Simulation summary

NbWSiC3 (P3m1) by PET-MAD-S 1.6 (machine-learned potential) → lowest q = 0 optical phonon frequency ν$_{opt}$ (minus sign if imaginary) 85.58 cm-1
Pt$_{7}$Ni$_{4}$Cr (P-1) by DFT-r2SCAN → Drude plasma frequency 3.85 eV, rms band velocity at the Fermi level 2.85 ×10⁵ m/s, ρλ 11.2 ×10⁻¹⁶ Ω m², ħω_p,min 3.45 eV, largest principal value of ω$_{p}$ 4.35 eV, best-axis ρλ 9.26 ×10⁻¹⁶ Ω m²
PtPd$_{3}$Fe$_{4}$ (Pmma) by DFT-r2SCAN → average partial charge on iron by Bader partitioning 0.63 e, average partial charge on palladium by Bader partitioning -0.53 e, average partial charge on platinum by Bader partitioning -0.95 e
Sn$_{4}$SbAsTe$_{2}$ (P2/m) by r2SCAN+rVV10 → ρλ along the worst axis 13.8 ×10⁻¹⁶ Ω m²
Sn$_{3}$TeSe$_{5}$ (P3m1) by optB88-vdW → density of states within about 0.2 eV of the Fermi energy 0.195 states/eV per atom
Ga$_{2}$Nd (P6/mmm), (10-11) face, Ga termination above Nd by DFT-r2SCAN → outward relaxation of surface Ga atoms relative to the slab center -0.15 angstrom
PbSrBa$_{2}$Te$_{4}$ (P2/m) by N12 (remark: without LO-TO splitting) → highest Γ-point phonon frequency 123 cm-1
K3TmNb2O8 (P-3m1) by r2SCAN shifted to the HSE06 gap → long-wavelength limit of the optical refractive index n$_{∞}$ 1.78, ion-clamped dielectric constant 3.17, real part of the complex refractive index at 589 nm 1.81, birefringence in the long-wavelength limit 0.074, birefringence Δn at 589 nm 0.078, Abbe number V$_{d}$ 40